DFT results

Zr3Ta2Ir3S (P63/mcm); a learned potential, Reuss's bound at 300 K, on a structure that the potential relaxed and DFT didn't; Reuss bulk modulus at 300 K by a learned potential 204.9 GPa
CaTaN2 (R-3m); a learned potential, Reuss's bound at 300 K, on a structure that the potential relaxed and DFT didn't; Reuss bulk modulus at 300 K by a learned potential 204.6 GPa
Pt2AlNbO8 (Imm2); a learned potential, Reuss's bound at 300 K, on a structure that the potential relaxed and DFT didn't; Reuss bulk modulus at 300 K by a learned potential 241.6 GPa
NaCuIn2S4 (I-4); PET-OMAD, Reuss's bound at 300 K (on a structure that the potential relaxed and DFT didn't); Reuss bulk modulus at 300 K by a learned potential 51 GPa
AlB2-type ZrB2 (P6/mmm); a learned potential, Reuss's bound at 300 K, on a structure that the potential relaxed and DFT didn't; Reuss bulk modulus at 300 K by a learned potential 243.3 GPa [experiment: bulk modulus 218 GPa]
CaIrSi3 (I4mm); PET-OMAD, Reuss's bound at 300 K (on a structure that the potential relaxed and DFT didn't); Reuss bulk modulus at 300 K by a learned potential 106 GPa
RhTe2 (C2/m); PET-OMAD, Reuss's bound at 300 K (on a structure that the potential relaxed and DFT didn't); Reuss bulk modulus at 300 K by a learned potential 75 GPa
Nb2SnC MAX phase (P63/mmc); PET-OMAD, Reuss's bound at 300 K (on a structure that the potential relaxed and DFT didn't); Reuss bulk modulus at 300 K by a learned potential 152 GPa [experiment: bulk modulus 180 GPa (MAX phase)]
La2Yb2Sb3 (I213); a learned potential, Reuss's bound at 300 K, on a structure that the potential relaxed and DFT didn't; Reuss bulk modulus at 300 K by a learned potential 48.4 GPa
Cr2Fe3B4 (Immm); a learned potential, Reuss's bound at 300 K, on a structure that the potential relaxed and DFT didn't; Reuss bulk modulus at 300 K by a learned potential 203.7 GPa